DFT results

At the DFT (r2SCAN) level, NiZr5Sb3 [P63/mcm] shows a phonon entropy Sph(50 K) of 27.9 J/(mol K), a phonon entropy Sph(100 K) of 105.3 J/(mol K), a phonon entropy Sph(200 K) of 232.2 J/(mol K), a phonon entropy Sph(298 K) of 315.9 J/(mol K), a phonon entropy Sph(600 K) of 468.9 J/(mol K) and a phonon entropy Sph(1000 K) of 582.3 J/(mol K).